Calculated properties

[r²SCAN+rVV10] CaBr2 [P-3m1]: unit-cell volume = 96.48 Å³, number of atoms in the cell = 3, volume per atom = 32.16 Å³
[GGA-PBEsol] In3PBi2 [P3m1]: unit-cell volume (Z = 1) = 200.7 Å³
[LDA] Cs2SeF2Br4 [I4/mmm]: cell volume V (18 atoms) = 518.5 Å³
[HSE] LaB8 [P6/mmm]: volume of the conventional unit cell (Z = 1) = 138.4 Å³
[r²SCAN+rVV10] C14H10Br2HgN4S2 [C2/c]: conventional cell volume (Z = 4) = 1728 Å³
[PET-OMat-S (machine-learned potential)] BaAgGe [P-6m2]: unit cell volume = 88.74 Å³, number of atoms in the cell = 3, volume per atom = 29.58 Å³
[GGA-PBEsol] B2 IrAl [Pm-3m]: unit cell volume = 26.74 Å³, number of formula units Z = 1
[r²SCAN] NdFeO3 [R-3c]: unit cell volume (hexagonal axes, Z = 6) = 353.1 Å³, volume per atom = 11.77 Å³
[r²SCAN-L] RbLiTlSb [R3m]: unit-cell volume (hexagonal axes) = 409.6 Å³, number of formula units Z = 3
[GGA-PBE] La2PN [P4/mmm]: conventional cell volume (4 atoms) = 94.12 Å³
[r²SCAN+rVV10] LiBa2In3 [Cm]: unit-cell volume = 385.8 Å³, number of formula units Z = 2, volume per atom = 32.15 Å³
[PBEsol+D3(BJ)] Ca2ZnN2 [I4/mmm]: unit cell volume (10 atoms) = 151.4 Å³
[r²SCAN] CaLa4Pb2GeBi [C2/m]: cell volume V (Z = 4) = 1186 Å³
[GGA-PBEsol] In2Ga2PSb3 [Cm]: volume of the unit cell = 465.5 Å³, number of formula units Z = 2
[PET-MAD (a learned potential that was trained on r²SCAN), at its own relaxed structure and not DFT's] rock-salt YN [Fm-3m]: volume of the conventional unit cell = 118.2 Å³, number of atoms in the cell = 8
[r²SCAN] Pd9Cu2Sn [P4/mmm]: unit cell volume = 177.2 Å³, number of formula units Z = 1
[GFN1-xTB (tight binding)] CaTi2O4 [Cmcm]: unit cell volume (28 atoms) = 209.1 Å³
[r²SCAN] NbW [Cmmm]: cell volume = 67.05 Å³, number of atoms in the cell = 4
[r²SCAN] Ag2MgSnTe4 [I-4]: volume of the conventional unit cell = 538.2 Å³, number of formula units Z = 2
[GGA-PBEsol] CsKBe2Br6 [Cm]: unit cell volume = 628.1 Å³, number of atoms in the cell = 20, volume per atom = 31.40 Å³
[LDA] Si2Te [Cmcm]: unit cell volume (Z = 4) = 293.9 Å³, volume per atom = 24.49 Å³
[GGA-PBEsol] GaBNP [Pmc21]: unit-cell volume = 93.65 Å³, number of atoms in the cell = 8, volume per atom = 11.71 Å³
[r²SCAN] Sc2Co2NiCuIn2 [P-4m2]: unit-cell volume = 124.0 Å³, number of formula units Z = 1, volume per atom = 15.50 Å³
[r²SCAN+rVV10] CsRh2As2 [I4/mmm]: conventional cell volume (Z = 2) = 234.5 Å³
[r²SCAN+rVV10] AgCdVO4 [Cmcm]: cell volume V (28 atoms) = 372.7 Å³
[r²SCAN] LaRu2Ge2B [P4/mmm]: volume of the conventional unit cell = 98.28 Å³, number of atoms in the cell = 6
[r²SCAN] YMg2Rh3 [P-3m1]: volume of the unit cell (12 atoms) = 198.0 Å³
[r²SCAN+SOC] Ge2Sc [Fmmm]: unit-cell volume = 222.8 Å³, number of formula units Z = 4
[r²SCAN] YMnPd6 [P4/mmm]: conventional cell volume (Z = 1) = 128.5 Å³, volume per atom = 16.06 Å³
[rev-vdW-DF2] TeBiBr [P3m1]: unit-cell volume (3 atoms) = 104.9 Å³
[HSEsol] wurtz-stannite Li2CdSiS4: unit cell volume (Z = 2) = 322.6 Å³, volume per atom = 20.16 Å³
[GFN1-xTB (tight binding)] Ti7CrCN3 [C2]: unit-cell volume (24 atoms) = 269.8 Å³